Computed values

compound	symmetry	functional	remark	result
Ba2Zn4AlSn3	P-4m2	DFT (r2SCAN)	-	calculated bandgap 0.00 eV
Cs2LiIrCl6	P-3m1	hybrid DFT (HSE06)	-	calculated bandgap 3.56 eV
1L palladium diselenide in contact with tantalum (110)	-	r2SCAN+rVV10	the sheet didn't stay whole	unrelaxed work of separation W_sep 5.561 J/m²; interlayer distance 2.038 Å; contact work function 4.987 eV; change in vacuum level upon adsorption of the 2D material 0.309 eV
ordered In0.25Ga0.75Sb	Amm2	DFT-PBEsol	-	formation energy per atom -0.09 eV per atom